DFT results

formula; symmetry; system; functional; result
AgS2; C2/m; -; r²SCAN+rVV10; "NN S–S separation 2.03 angstrom; distance between the nearest silver and sulfur atoms 2.55 angstrom"
Ba4Pd3Pt; Pmm2; -; DFT-r2SCAN; "modulus of elasticity in shear 15.4 GPa; tensile modulus 40.5 GPa; Poisson ratio 0.31; mass per unit volume 7.28 g/cm3; bulk modulus of elasticity 36.4 GPa; universal elastic anisotropy index 0.25"
PdTcF6; R-3; -; DFT-r2SCAN; "Curie point 285 K; T_MF 404 K; Weiss constant θ -404 K; width of the magnon spectrum 106 meV; stiffness constant D in the magnon dispersion E = Dq² 896 meV Å²; magnetic exchange stiffness (A_ex) 3.3 pJ/m"
YCo3O6; C2/m; free holes; r²SCAN+U + spin-orbit coupling; "thermoelectric power (TEP) at 900 K with doping of 1e+18 per cubic centimetre 851 μV K⁻¹; thermoelectric power (TEP) at 900 K with doping of 1e+19 per cubic centimetre 652 μV K⁻¹; thermoelectric power (TEP) at 900 K with doping of 1e+20 per cubic centimetre 454 μV K⁻¹; thermoelectric power (TEP) at 900 K with doping of 1e+21 per cubic centimetre 256 μV K⁻¹"
InGa2Sb3; Cc; 600 K; r²SCAN+rVV10; "lattice contribution to the thermal conductivity along a within one grain of size 100 nm 2.9 W/m-K; grain-interior phonon thermal conductivity parallel to b at 100 nm grain size 2.6 W/m-K; lattice thermal conductivity κ_L of an individual 100 nm crystallite along the c axis 2.8 W/m-K"
C16H16BLiO20; I-4; -; r²SCAN+rVV10; "number of electrons in occupied 2p states per O atom 4.6; occupied O 2p band centre relative to the VBM -3.70 eV"
NaSi2N3; P31; -; DFT-HSE06; theoretical E_g 5.59 eV
InAlF4; C2/c; -; DFT-r2SCAN; average volume per atom 13.4 A^3/atom
CaZn2(OH)6·2H2O; P21/c; -; DFT-r2SCAN; "main component V_zz of the EFG tensor at Ca -1.37 ×10²¹ V/m²; EFG asymmetry parameter η at the Ca site 0.43; magnitude of the Ca quadrupole coupling constant 1.35 MHz; highest ν_NQR(Ca) 0.283 MHz; main component V_zz of the EFG tensor at Zn -3.05 ×10²¹ V/m²; EFG asymmetry parameter η at the Zn site 0.53"
Y2S2Se; C2/m; -; DFT-PBEsol; average volume per atom 26.1 A^3/atom
La3GeTe2; C2/c; -; DFT-HSE06; theoretical E_g 0.00 eV
Hf6SnBi2; P-62c; -; DFT-r2SCAN; ΔH_f -0.17 eV per atom
TiSnO4; I41md; -; DFT-r2SCAN; average volume per atom 11.3 A^3/atom
Gd2RhGa4Ge2; I4/mmm; -; DFT-r2SCAN; "plasma energy 3.21 eV; Fermi velocity v_F (rms) 5.26 ×10⁵ m/s; product of resistivity and mean free path 26.9 ×10⁻¹⁶ Ω m²; minimum plasma frequency 2.26 eV; plasma frequency along the direction where it is highest 3.59 eV; ρλ along the most favorable axis 21.6 ×10⁻¹⁶ Ω m²"
CdTlAs3O6; R3; -; DFT-r2SCAN; lowest optical phonon frequency at Γ (imaginary shown as negative) 39.86 cm⁻¹
CoSn2 (cobalt distannide); Fm-3m; -; DFT-r2SCAN; "average Bader volume of Co 14.9 Å3; average Bader volume of Sn 21.5 Å3"
La2PtCu3Ge4; P-4m2; -; DFT-r2SCAN; "real part of the relative permittivity at 633 nm 0.45; imaginary part of the dielectric function at 633 nm 16"
YNi3Ge2; C2/m; -; DFT-r2SCAN; theoretical E_g 0.00 eV
Co3Si; P63/mmc; -1.2% uniaxial strain along [0001]; DFT-PBEsol; lowest optical phonon frequency at Γ (imaginary shown as negative) 46.32 cm⁻¹
LaCrFeC2; I-4m2; -; DFT-r2SCAN; "ρ × λ (worst axis) 17.6 ×10⁻¹⁶ Ω m²; degree of spin polarization of the current 2 %"
Ti4Re3Al; Pmmm; -; DFT-r2SCAN; net spin moment 0.00 Bohr magnetons per atom
Ga3NAs2; P3m1; +2.4% equibiaxial strain in (10-10); rev-vdW-DF2; D(E) averaged from about 0.2 eV below to about 0.2 eV above E_F 0.100 states/eV per atom
Lu2Ti2O7 (lutetium dititanate); C2/m; -; DFT-r2SCAN; "electron effective mass at 28° from the a axis 3.5 m_e; electron effective mass along a direction 28° from the reciprocal axis c* 9.5 m_e; electron effective mass along [010] 14 m_e"
La3RhSn2; Pnma; -; DFT-r2SCAN; ρ × λ (worst axis) 444 ×10⁻¹⁶ Ω m²
defect chalcopyrite ZnGa2Se4; I-4; holes; r²SCAN + spin-orbit coupling; "maximum PF/τ at 300 K 9.3 ×10¹⁰ W/(m K² s); maximum PF/τ at 600 K 31 ×10¹⁰ W/(m K² s); maximum PF/τ at 900 K 54 ×10¹⁰ W/(m K² s)"
Ba3P6O6N8; P-3; -; DFT-r2SCAN; "number of electrons in occupied 5p states per Ba atom 6.0; occupied Ba 5p band centre relative to the VBM -11.38 eV; number of electrons in occupied 3p states per P atom 1.4; occupied P 3p band centre relative to the VBM -6.69 eV; number of electrons in occupied 2p states per O atom 5.1; occupied O 2p band centre relative to the VBM -3.61 eV"
AgGaSn; Imm2; -; DFT-r2SCAN; "number of electrons in occupied 5s states per Sn atom 1.5; occupied Sn 5s band center relative to the Fermi level -7.09 eV; number of electrons in occupied 5p states per Sn atom 2.5; occupied Sn 5p band center relative to the Fermi level -3.12 eV"
YFeB; P4/nmm; at a pressure of 4 GPa; DFT (LDA); net spin moment 0.00 Bohr magnetons per atom
Ba2Cu5Ga4; Fmmm; -; DFT-r2SCAN; "real part of the relative permittivity at 633 nm -4.4; imaginary part of the dielectric function at 633 nm 18"
Ba3PCl3; Pm-3m; -; G₀W₀@r²SCAN; "minimum direct band gap E_g (G0W0 on r2SCAN) 2.31 eV; offset of the smallest direct gap above the band gap in G0W0 starting from r2SCAN 0.00 eV"
Ba4SbAs2; I-42d; -; r²SCAN+rVV10; "number of electrons in occupied 5p states per Ba atom 6.0; occupied Ba 5p band center relative to the Fermi level -12.98 eV; number of electrons in occupied 5s states per Sb atom 1.8; occupied Sb 5s band center relative to the Fermi level -7.67 eV; number of electrons in occupied 5p states per Sb atom 4.8; occupied Sb 5p band center relative to the Fermi level -0.81 eV"
AgTe5; Cm; -; r²SCAN+rVV10; average interband ε₂ between 800 and 2500 nm 12